At the r²SCAN level, GeAsN3 (P21) shows a modulus of rigidity (G) of 71 GPa and a Young modulus of 172 GPa. At the r2SCAN+rVV10 level, CuHg2Be2InTe6 (C2) shows a modulus of rigidity (G) of 23 GPa and a Young modulus of 61 GPa. According to r²SCAN, Sc5Rh4Zn (P4/mmm) has a modulus of rigidity (G) of 61.0 GPa, a Young modulus of 158 GPa, a Poisson's ratio of 0.30, a theoretical density of 6.89 g/cc, an inverse volume compressibility of 130 GPa and an elastic anisotropy (universal index) of 0.02. At the r²SCAN level, Zr2NiGeSi (C2/m) shows a modulus of rigidity (G) of 87.9 GPa, a Young modulus of 222 GPa, a Poisson's ratio of 0.26, a theoretical density of 6.90 g/cc, an inverse volume compressibility of 157 GPa and an elastic anisotropy (universal index) of 0.36. At the r²SCAN level, PrMgNi4H4 (Pmn21) shows a modulus of rigidity (G) of 50.3 GPa, a Young modulus of 132 GPa, a Poisson's ratio of 0.31, a theoretical density of 6.61 g/cc, an inverse volume compressibility of 117 GPa and an elastic anisotropy (universal index) of 0.22. According to r²SCAN, cubic elpasolite Cs2NaYF6 has a modulus of rigidity (G) of 20.9 GPa, a Young modulus of 53.0 GPa, a Poisson's ratio of 0.27, a theoretical density of 4.44 g/cc, an inverse volume compressibility of 38.2 GPa and an elastic anisotropy (universal index) of 0.00. According to r²SCAN, ScTiCo2 (Fm-3m) has a modulus of rigidity (G) of 77 GPa and a Young modulus of 193 GPa. At the r²SCAN level, GdCu4Au (F-43m) shows a modulus of rigidity (G) of 43 GPa and a Young modulus of 117 GPa. At the r²SCAN level, Rb2H7P3O9 (P-1) shows a modulus of rigidity (G) of 6.4 GPa, a Young modulus of 16.8 GPa, a Poisson's ratio of 0.32, a theoretical density of 2.40 g/cc, an inverse volume compressibility of 13.6 GPa and an elastic anisotropy (universal index) of 2.5. According to r²SCAN, YZn2 (Imma) has a modulus of rigidity (G) of 46.4 GPa, a Young modulus of 115 GPa, a Poisson's ratio of 0.24, a theoretical density of 6.17 g/cc, an inverse volume compressibility of 72.2 GPa and an elastic anisotropy (universal index) of 0.20. According to r2SCAN+U, AgCuO2 (C2/m) has a modulus of rigidity (G) of 19 GPa and a Young modulus of 51 GPa. At the r²SCAN level, MnFeRuAl (F-43m) shows a modulus of rigidity (G) of 75.6 GPa, a Young modulus of 195 GPa, a Poisson's ratio of 0.29, a theoretical density of 7.71 g/cc, an inverse volume compressibility of 154 GPa and an elastic anisotropy (universal index) of 3.1. According to r2SCAN+U+rVV10, WTeBr9 (P21/m) has a modulus of rigidity (G) of 6.2 GPa, a Young modulus of 15.8 GPa, a Poisson's ratio of 0.28, a theoretical density of 4.82 g/cc, an inverse volume compressibility of 11.9 GPa and an elastic anisotropy (universal index) of 1.5. According to r2SCAN+rVV10, C4H5IN4O2 (P-1) has a modulus of rigidity (G) of 7.2 GPa, a Young modulus of 18.7 GPa, a Poisson's ratio of 0.29, a theoretical density of 2.43 g/cc, an inverse volume compressibility of 12.8 GPa and an elastic anisotropy (universal index) of 4.5. According to r²SCAN, ordered Mg0.5Zn0.5WN2 (P-3m1) has a modulus of rigidity (G) of 155 GPa, a Young modulus of 393 GPa, a Poisson's ratio of 0.27, a theoretical density of 10.9 g/cc, an inverse volume compressibility of 283 GPa and an elastic anisotropy (universal index) of 0.97. At the r²SCAN level, HfGeO4 (I41/amd) shows a modulus of rigidity (G) of 96 GPa and a Young modulus of 251 GPa. According to GGA-PBEsol, Y2Tc3Rh (P63/mmc) has a modulus of rigidity (G) of 55 GPa and a Young modulus of 150 GPa. At the r²SCAN level, Ti3Pd2 (I4/mmm) shows a modulus of rigidity (G) of 53 GPa and a Young modulus of 143 GPa. At the r²SCAN level, Ag2GeS3 (Cc) shows a modulus of rigidity (G) of 14 GPa and a Young modulus of 38 GPa. According to r²SCAN, Ti3NiIr2In2Ga (Amm2) has a modulus of rigidity (G) of 80.9 GPa, a Young modulus of 209 GPa, a Poisson's ratio of 0.29, a theoretical density of 10.3 g/cc, an inverse volume compressibility of 167 GPa and an elastic anisotropy (universal index) of 0.10. At the r2SCAN+rVV10 level, Sc3SiN2 (P63/mmc) shows a modulus of rigidity (G) of 116 GPa and a Young modulus of 279 GPa. At the r²SCAN level, Cr2RhPt9 (P4/mmm) shows a modulus of rigidity (G) of 88.2 GPa, a Young modulus of 236 GPa, a Poisson's ratio of 0.34, a theoretical density of 18.2 g/cc, an inverse volume compressibility of 244 GPa and an elastic anisotropy (universal index) of 0.19. At the r²SCAN level, Ni7CoOSe15 (P1) shows a modulus of rigidity (G) of 48 GPa and a Young modulus of 120 GPa. Measurements on CsMnO4 (Pnma) find a density of 3.597 g/cm³ (orthorhombic). At the r²SCAN level, CsMnO4 (Pnma) shows a modulus of rigidity (G) of 6.8 GPa, a Young modulus of 17.9 GPa, a Poisson's ratio of 0.32, a theoretical density of 3.64 g/cc, an inverse volume compressibility of 16.2 GPa and an elastic anisotropy (universal index) of 1.2.